Simulation summary

r2SCAN+rVV10 run on Ca3CdCl8 (space group R-3m) finished: E above hull = 31 meV/atom, cohesion energy = 3.97 eV per atom, density = 2.68 g/cm³
r2SCAN run on K2BaGeO4 (space group I-4) finished: E above hull = 86 meV/atom, cohesion energy = 4.50 eV per atom, density = 3.68 g/cm³
r2SCAN+U+rVV10 run on CuCoF6 (space group C2/m) finished: E above hull = 44 meV/atom, density = 4.35 g/cm³
r2SCAN+rVV10 run on C2H8NO5P (space group P2_1/c) finished: E above hull = 91 meV/atom, cohesion energy = 4.35 eV per atom, density = 1.73 g/cm³
r2SCAN+rVV10 run on C17H16ClN2O2P (space group P-1) finished: E above hull = 205 meV/atom, cohesion energy = 5.03 eV per atom, density = 1.45 g/cm³
r2SCAN run on BaWN3 (space group P2_1/c) finished: E above hull = 37 meV/atom, cohesion energy = 5.67 eV per atom, density = 7.19 g/cm³, heat of formation with spin-orbit effects included = -0.781 eV per atom
r2SCAN run on double perovskite La2ZnRhO6 finished: E above hull = 0.0 meV/atom, cohesion energy = 5.69 eV per atom, density = 7.23 g/cm³
r2SCAN run on Ca2AlRuO6 (space group C2/m) finished: E above hull = 0.0 meV/atom, cohesion energy = 5.72 eV per atom, density = 4.71 g/cm³
r2SCAN+U run on DyMn2O5 (space group Pbam) (remark: 4f levels left out) finished: E above hull = 0.0 meV/atom, density = 6.70 g/cm³, total magnetic moment μ_tot excluding 4f electrons = 0.00 μB per formula unit; vs observed: density = 6.5 g/cm³ (pycnometry)
r2SCAN run on Ba2DyNpO6 (space group C2/m) (remark: 4f levels left out) finished: E above hull = 0.0 meV/atom, density = 7.82 g/cm³, total magnetic moment μ_tot excluding 4f electrons = 0.00 μB per formula unit
r2SCAN+rVV10 run on Ba2Ag2HfSe5 (space group C2/m) finished: E above hull = 30 meV/atom, cohesion energy = 4.56 eV per atom, density = 6.71 g/cm³, heat of formation with spin-orbit effects included = -1.463 eV per atom
r2SCAN+U run on CsLi2UBr6 (space group C2/c) finished: E above hull = 67 meV/atom, density = 3.63 g/cm³
r2SCAN run on CrV4S8 (space group P6_3/mmc) finished: E above hull = 44 meV/atom, cohesion energy = 4.64 eV per atom, density = 3.99 g/cm³
r2SCAN+rVV10 run on C10H8IN3NiO (space group C2/m) finished: E above hull = 279 meV/atom, cohesion energy = 5.01 eV per atom, density = 2.19 g/cm³, heat of formation with spin-orbit effects included = -0.036 eV per atom
r2SCAN run on ZnAlPS (space group R3m) finished: E above hull = 0.0 meV/atom, cohesion energy = 3.72 eV per atom, density = 3.22 g/cm³
r2SCAN run on Rb2(O2)F2 (space group P2_1/c) finished: E above hull = 49 meV/atom, cohesion energy = 3.36 eV per atom, density = 3.00 g/cm³